- K2 Li1 O4 Sb1 (space group I$\bar{4}$, tetragonal): r2SCAN + SOC valence spin splitting 7 meV, conduction spin splitting 0.00 meV
- Pt2In2O7 (space group Fd-3m): r2SCAN shifted to the HSE06 gap onset of direct absorption at 10 per μm 4.30 eV, direct absorption at 589 nm 0.00 per μm, efficiency of an ideal solar cell 0.5 μm thick by direct absorption 0.0 %
- Li3Lu2ScTe6 (space group P-31m): AM05 mean electron mass 0.46 electron masses
- iron (110)/titanium nickel tin (110) Schottky contact: r2SCAN+rVV10 with HSE06 band edges (remark: this method failed a lab check: a barrier's change between two metals on one substrate) electron barrier 0.18 eV, hole barrier 0.42 eV
- Al1 Si1 Sr1 (space group P6$_3$/mmc, hexagonal): DFT (r2SCAN) nearest neighbours (Al–Si) 2.46 Å, nearest neighbours (Sr–Al) 3.38 Å, nearest neighbours (Sr–Si) 3.38 Å
- Au1 Pt1 Rh2 Sc4 (space group R$\bar{3}$m, rhombohedral): DFT (r2SCAN) permittivity at 633 nm (ε1) -6.2, permittivity at 633 nm (ε2) 7.9
- PtGeS (space group Pca21): DFT (r2SCAN) highest polar longitudinal frequency 364 cm-1
- Am1 Gd1 O8 V2 (space group I$\bar{4}$m2, tetragonal): DFT (r2SCAN) nearest neighbours (V–O) 1.71 Å, nearest neighbours (Gd–O) 2.36 Å, nearest neighbours (Am–O) 2.37 Å
- Zn3Sn2O7 (space group Cmc21): DFT (r2SCAN) vibrational free energy (50 K) 63 meV/atom, vibrational free energy (100 K) 61 meV/atom, vibrational free energy (200 K) 52 meV/atom, vibrational free energy (298 K) 34 meV/atom, vibrational free energy (600 K) -56 meV/atom, vibrational free energy (1000 K) -231 meV/atom
- InGaZnO4 (space group P2/m), Sn on Ga's site next to a vacancy of In, an ordered alloy: hybrid DFT (HSE06) (remark: Sn_Ga–v_In(+2) can rearrange into a lower defect; the host may rearrange around Sn_Ga–v_In(+2); a lower state of Sn_Ga–v_In(+2) may be missing; Sn_Ga–v_In can rearrange into a lower defect; the host may rearrange around v_In(0)) binding energy (positive if they attract) (Fermi level at the valence band's top) 0.79 eV
- Cu4 Mg1 Ti1 (space group F$\bar{4}$3m, cubic): DFT (PBEsol) bulk modulus 132 GPa
- In1 Li1 O7 P2 (space group P2$_1$, monoclinic), holes: HSE06 + SOC (remark: The holes are so heavy that they may hop rather than move in bands, which the calculation assumes) highest power factor over relaxation time (300 K) 7.3 ×10¹⁰ W/(m K² s), highest power factor over relaxation time (600 K) 5.8 ×10¹⁰ W/(m K² s), highest power factor over relaxation time (900 K) 5.6 ×10¹⁰ W/(m K² s)
- F6 Li1 P1 (space group R$\bar{3}$, rhombohedral): DFT (r2SCAN) mean Bader charge (Li) 0.94 e, mean Bader charge (P) 4.01 e, mean Bader charge (F) -0.82 e
- ordered In$_{0.8}$Ga$_{0.2}$N (space group Pna2$_1$, orthorhombic): r2SCAN+rVV10 volume 14.6 Å³ per atom
- Co1 Fe2 Sn1 (space group F$\bar{4}$3m, cubic): DFT (PBEsol) net moment 1.36 μB per atom
- Lu1 Mo1 O4 (space group C2/c, monoclinic): hybrid DFT (HSE06) computed band gap 1.52 eV
- Ge2 Zn1 Zr1 (space group P4/nmm, tetragonal): DFT (r2SCAN) bulk modulus 112 GPa
- Sn5Te6 (space group C2/m): r2SCAN+rVV10 resistivity times mean free path along worst axis 34.3 ×10⁻¹⁶ Ω m²
- V6SiP (space group Pm-3): DFT (r2SCAN) bulk modulus 215 GPa
- ordered LaTe$_{0.2}$S$_{0.8}$ (space group Immm, orthorhombic): r2SCAN+rVV10 mean Bader basin volume (La) 23.1 Å³, mean Bader basin volume (Te) 38.1 Å³, mean Bader basin volume (S) 28.9 Å³
- O6 Os2 Ru1 (space group Pnnm, orthorhombic): r2SCAN+DMFT at 600 K magnetic ions' share of the states at the poorer edge of the gap by DMFT, taken as 0 if there is no gap or a wide band sets it 0.00 %, quasiparticle weight by DMFT 0.94
- Ge1 Pd5 Sb1 (space group P4/mmm, tetragonal): SCAN density of states within about 0.2 eV of the Fermi level 0.355 states/eV per atom
- Al1 Pd1 Te2 (space group R3m, rhombohedral): r2SCAN+rVV10 states at Fermi level with spin-orbit coupling 0.40 per eV per atom
- C$_6$H$_6$N$_2$O$_4$Se (space group Cc, monoclinic): AK13 (remark: doubtful) hole mass (harmonic mean over directions) 4.978 m_e